Computed values

- CsNaCd3S4 [R3m, #160]: r²SCAN net magnetic moment μ 0.00 μB per atom
- Na2Li4Au3In3 [I-4m2, #119]: r²SCAN net magnetic moment μ 0.00 μB per atom
- zinc blende CdTe [F-43m, #216]: PBE0 net magnetic moment μ 0.00 μB per atom
- Cs2AgI [Fm-3m, #225]: r²SCAN+rVV10 net magnetic moment μ 0.00 μB per atom
- SiIF7 [P-1, #2]: r²SCAN+D4 net magnetic moment μ 0.00 μB per atom
- BaAl2TeSe6 [P1, #1]: GGA-PBE net magnetic moment μ 0.00 μB per atom
- double perovskite Ba2ScNbO6: HSE06+D3 net magnetic moment μ 0.00 μB per atom
- PbBi2O6 [P-31m, #162]: r²SCAN net magnetic moment μ 0.00 μB per atom
- Cs2CdBr4 [Ama2]: GGA-PBE net magnetic moment μ 0.00 μB per atom
- LiAsO3 [C2/c, #15]: HSE net magnetic moment μ 0.00 μB per atom
- La2AuIn [Fm-3m, #225]: r²SCAN net magnetic moment μ 0.00 μB per atom
- B2 YMg: GGA-PBE net magnetic moment μ 0.00 μB per atom
- CuFeF6 [P312, #149]: r²SCAN net magnetic moment μ 0.38 μB per atom
- CaIrGe [Pnma, #62]: r²SCAN net magnetic moment μ 0.00 μB per atom
- AgMgF5 [P21/m, #11]: r²SCAN net magnetic moment μ 0.00 μB per atom
- Na3SbS4 [Cmc21, #36]: GGA-PBE net magnetic moment μ 0.00 μB per atom